Simulation summary

Zr3NiSi4 (space group Pm); DFT (PBEsol); unit cell volume 130.0 Å³; number of atoms in the cell 8